Simulation summary

When Cu11SiY [No. 12] is calculated with DFT-r2SCAN, the unit cell volume (26 atoms) is 334.9 Å³.
When B2La4N7Y2 [No. 12] is calculated with r2SCAN+rVV10, the unit cell volume is 442.5 Å³ and the number of formula units Z is 2.